Computed values

CdLi₂Pb (Fm3̄m, No. 225)
functional: MACE-MPA-0 (machine-learned potential)
conventional cell volume (16 atoms): 327.9 Å³

Mg₂Rh₂Sn (P3̄m1, No. 164)
functional: vdW-DF3-opt1
conventional cell volume: 91.27 Å³
number of formula units Z: 1
volume per atom: 18.25 Å³

MgAlGaO4 (Imma)
functional: DFT-PBEsol
conventional cell volume: 271.8 Å³
number of atoms in the cell: 28

AgCuZn₂ (P4/mmm, No. 123)
functional: DFT-r2SCAN
conventional cell volume: 55.83 Å³
number of formula units Z: 1

S₂Ti (R3̄m, No. 166)
functional: rev-vdW-DF2
conventional cell volume (hexagonal axes, Z = 3): 184.8 Å³

Cr₂Na₆O₇ (Pc, No. 7)
functional: PBE+U
conventional cell volume (30 atoms): 442.8 Å³

TiNbCu3 (I4mm)
functional: PET-OMat-S (machine-learned potential)
conventional cell volume: 142.3 Å³
number of atoms in the cell: 10

O₈Rb₃Ta (I4̄2m, No. 121)
functional: DFT-PBEsol
conventional cell volume (Z = 2): 397.2 Å³

NbP (I4₁md, No. 109)
functional: DFT-PBEsol
conventional cell volume (Z = 4): 124.3 Å³
volume per atom: 15.54 Å³

Co₄Ge₃LaP₉ (R3, No. 146)
functional: DFT-r2SCAN
conventional cell volume (hexagonal axes): 746.6 Å³
number of formula units Z: 3

NaO₆Ta₂ (Fd3̄m, No. 227)
functional: DFT-PBEsol
conventional cell volume (Z = 8): 1141 Å³

Pd2PtCd2In (Pmc21)
functional: DFT-r2SCAN
conventional cell volume: 205.9 Å³
number of formula units Z: 2

BaAg2Pb (R-3m)
functional: DFT-PBEsol
conventional cell volume (hexagonal axes): 345.5 Å³
number of atoms in the cell: 12

Hf₂LiN₄U (I4/mmm, No. 139)
functional: DFT-r2SCAN
conventional cell volume: 191.8 Å³
number of formula units Z: 2

KNaTe (P63/mmc)
functional: r2SCAN+rVV10
conventional cell volume (Z = 2): 194.5 Å³

SeSn₃Te₅Zn₃ (P2/m, No. 10)
functional: PET-OMAD-S (machine-learned potential)
conventional cell volume (12 atoms): 308.6 Å³

Cu₆IrPtRh₄ (Cm, No. 8)
functional: PET-OMAD-S (machine-learned potential)
conventional cell volume: 305.1 Å³
number of atoms in the cell: 24

Ba2MgIrO6 (R-3m)
functional: DFT-HSE06
conventional cell volume (hexagonal axes, 60 atoms): 819.0 Å³
volume per atom: 13.65 Å³

SSeY₂ (R3m, No. 160)
functional: MACE-MPA-0 (machine-learned potential)
conventional cell volume (hexagonal axes): 277.0 Å³
number of formula units Z: 3

HN₄Ti₅ (R3̄m, No. 166)
functional: DFT-r2SCAN
conventional cell volume (hexagonal axes, 30 atoms): 282.6 Å³
volume per atom: 9.420 Å³

SiTi₈ (I4/mmm, No. 139)
functional: PET-OMat-S (machine-learned potential)
conventional cell volume (Z = 2): 298.2 Å³
volume per atom: 16.56 Å³

GaTe₂Y (R3̄m, No. 166)
functional: r2SCAN+D4
conventional cell volume (hexagonal axes): 370.1 Å³
number of atoms in the cell: 12

GaP₂Sc (P3m1, No. 156)
functional: PET-OMAD-S+D3(BJ) (machine-learned potential)
conventional cell volume: 176.2 Å³
number of formula units Z: 2

MgS2 (Pa-3)
functional: HSEsol
conventional cell volume: 221.6 Å³
number of atoms in the cell: 12
volume per atom: 18.47 Å³